First-principles data

Calculations on Na2O2 [P-62m] with r²SCANh yield a volume of the conventional unit cell (12 atoms) of 144.2 Å³.
With MACE-MPA-0 (machine-learned potential), we obtain for FeZnO2 [P-6m2, no. 187] (remark: not the ground state) a volume of the conventional unit cell of 48.96 Å³ and a number of atoms in the cell of 4.
Calculations on GeSi3 [P-6m2] with optB88-vdW yield a volume of the conventional unit cell of 170.2 Å³ and a number of atoms in the cell of 8.
Calculations on MnCoFe6 [Pmm2, no. 25] with CHGNet 0.3.0 (machine-learned potential) yield a volume of the conventional unit cell of 83.45 Å³, a number of formula units Z of 1 and a volume per atom of 10.43 Å³.
Calculations on CICl3 [R3m] with r²SCAN+D4 yield a volume of the conventional unit cell (hexagonal axes) of 478.8 Å³, a number of formula units Z of 3 and a volume per atom of 31.92 Å³.
Calculations on Al3CO2 [P3, no. 143] with r²SCAN+rVV10 yield a volume of the conventional unit cell (Z = 12) of 751.0 Å³ and a volume per atom of 10.43 Å³.
Calculations on In4AlP4Sb [R3m, no. 160] with PET-MAD-S 1.6 (machine-learned potential) yield a volume of the conventional unit cell (hexagonal axes, 30 atoms) of 787.0 Å³.
Calculations on CsInRuH6 [P312, no. 149] with LDA yield a volume of the conventional unit cell (9 atoms) of 124.0 Å³.
Calculations on CsAgC2 [P4/mmm] with PET-OMat-S (machine-learned potential) yield a volume of the conventional unit cell (Z = 1) of 127.6 Å³ and a volume per atom of 31.91 Å³.
Calculations on LiMgNdHg [F-43m] with PBEsol (remark: not the ground state) yield a volume of the conventional unit cell of 374.9 Å³ and a number of atoms in the cell of 16.
Calculations on Sn3Se4TeS [Cm] with optB88-vdW yield a volume of the conventional unit cell (18 atoms) of 492.5 Å³.
Calculations on Ba3CaGeN4 [P2_1/c, no. 14] with r2SCAN yield a volume of the conventional unit cell of 745.2 Å³ and a number of formula units Z of 4.
With PBEsol, we obtain for LuGe3 [Cmcm, no. 63] a volume of the conventional unit cell (16 atoms) of 304.7 Å³ and a volume per atom of 19.04 Å³.
Calculations on Pb5S4Te [C2/m, no. 12] with r2SCAN yield a volume of the conventional unit cell (20 atoms) of 563.8 Å³ and a volume per atom of 28.19 Å³.
With r²SCAN+D3(BJ), we obtain for Ca2AlC4 [I4/mmm] a volume of the conventional unit cell (14 atoms) of 195.6 Å³.
Calculations on B2 YCu with PBEsol yield a volume of the conventional unit cell (2 atoms) of 39.97 Å³.
With r²SCAN+D3(BJ), we obtain for wurtzite indium monoantimonide [P6_3mc, no. 186] a volume of the conventional unit cell (Z = 2) of 138.7 Å³.
With MACE-MPA-0 (machine-learned potential), we obtain for Heusler TiCo2Al [Fm-3m] a volume of the conventional unit cell (Z = 4) of 198.1 Å³.
With sX-LDA, we obtain for Be2Si2P3Sb [C2, no. 5] a volume of the conventional unit cell of 284.3 Å³, a number of formula units Z of 2 and a volume per atom of 17.77 Å³.
Calculations on lanthanum indium oxide (LaInO3) [P6_3/mmc, no. 194] with r2SCAN yield a volume of the conventional unit cell (Z = 2) of 157.1 Å³.
With SevenNet-l3i5+D3(BJ) (machine-learned potential), we obtain for ScAl3O6 [R3, no. 146] a volume of the conventional unit cell (hexagonal axes) of 278.3 Å³ and a number of atoms in the cell of 30.
With r2SCAN, we obtain for Ag2PSe4 [I-42m] a volume of the conventional unit cell (14 atoms) of 383.7 Å³.
Calculations on Ti10Al3Sb3 [P-62m, no. 189] with r2SCAN yield a volume of the conventional unit cell (Z = 1) of 284.2 Å³.
Calculations on Cs4Sb3Br3 [Cm] with PET-OMAD-S (machine-learned potential) yield a volume of the conventional unit cell of 893.6 Å³ and a number of formula units Z of 2.